Calculations on a sheet of Mg2Al2S2Se3 (space group P-3m1) (2 layers) with r²SCAN+D3(BJ) yield a cleavage energy of 0.3 J/m^2. With r²SCAN+D3(BJ), we obtain for AgAuN4Te2 (space group P-1) (-0.75% uniaxial strain along [010]) a volume per atom of 26 Å³/atom. With DFT (PBEsol), we obtain for Au3NbTe4 (space group P-43m) (-3% biaxial strain in the (110) plane) a lowest optical phonon frequency at Γ (imaginary shown as negative) of 34.13 1/cm. With r2SCAN meta-GGA, we obtain for LuGaO<sub>3</sub> (space group P6<sub>3</sub>cm) a bulk elastic modulus of 185 GPa. Calculations on Ta<sub>5</sub>Fe (space group P4/mmm) with DFT (PBEsol) yield a c<sub>13</sub> of 168.5 GPa, a c<sub>33</sub> of 297.7 GPa, a c<sub>44</sub> of 72.95 GPa, a maximum local spin moment of 0.806 μ_B, a ν<sub>VRH</sub> of 0.356 and a speed of sound (longitudinal, polycrystalline) of 4.367 km/s. With r2SCAN meta-GGA, we obtain for a neutral H interstitial in Mg5Sc6Al (space group Cmmm) (36-atom cell) a largest displacement magnitude among host-lattice atoms of 0.094 Å. Calculations on La<sub>2</sub>Ge<sub>2</sub>Bi (space group P4/mbm) with r²SCAN+rVV10 yield a D(E<sub>F</sub>) of 0.45 per eV per atom. Calculations on ZnC6H2O4N2·2H2O (space group P-1) with r²SCAN+rVV10 with HSE06 band edges (remark: only lower bounds) yield an E<sub>C</sub> − E<sub>F</sub> at the n-type dopability limit of 0.01 eV.